Simulation summary

Cl (C2/m) by SevenNet-l3i5 (machine-learned potential) (remark: doubtful: it includes the strain energy of another functional's geometry) -> total-energy difference E − E_P21/c 7.50 meV atom⁻¹